Within DFT-LDA, MnCN2 (P63/mmc) (remark: not the ground state; doubtful: it relaxed to a cell whose proportions differ from the given one's by over 8%) is found to have a magnetic moment of 2.00 μB/formula unit.
Within r2SCAN+rVV10, AlZnSbTe (R3m, rhombohedral) is found to have a total magnetic moment of 0.00 μB per formula unit.
Within r2SCAN meta-GGA, In₁₀MgSe₁₀S₆ (Cm, monoclinic) is found to have a magnetic moment of 0.00 μB per formula unit.
ZnCu₂Na₂Se₃ (P6₃mc, hexagonal) was studied in r2SCAN meta-GGA, where its magnetic moment per formula unit equals 0.00 μB.
Fe₄OF₆ (P-1, triclinic) was studied in r2SCAN+U, where its total magnetic moment equals 0.00 μB per formula unit.
CrNaF₆ (P-1, triclinic) was studied in r2SCAN+U, where its net moment per formula unit equals 1.00 μB.
RuSc₂PbO₆ (R3, rhombohedral) was studied in LDA+SOC (remark: another spin order may be lower), where its magnetic moment equals 2.00 μB per formula unit.
Within r2SCAN meta-GGA, Ir₃V₉Si₄ (Pmm2, orthorhombic) is found to have a magnetic moment of 0.05 μB/formula unit.
Within r2SCAN+rVV10, B2 TlCl is found to have a net magnetic moment of 0.00 μB per formula unit.
Within r2SCAN+rVV10, GdThO2N (P-3m1) is found to have a total spin moment of 0.00 μB/formula unit.
Hf₂SbS₅Br (P1, triclinic) was studied in DFT (PBE), where its total magnetic moment equals 0.00 μB per formula unit.
Within r2SCAN meta-GGA, WSc (R-3m, rhombohedral) is found to have a net moment per formula unit of 0.00 μB.
Within HISS, Bi₂Mn₂Sr (P-3m1, trigonal) (remark: not the ground state) is found to have a net magnetic moment per formula unit of 10.0 μB.
Within r2SCAN meta-GGA, anatase-type ZrO2 (I41/amd) is found to have a total spin moment of 0.00 μB/formula unit.
PtCd7Sb16 (I222) was studied in r2SCAN+rVV10, where its net moment equals 0.00 μB/formula unit.
Within r2SCAN meta-GGA, GdInO3 (Pnma) (remark: the magnetic order is undecided) is found to have a magnetic moment per formula unit of 0.00 μB.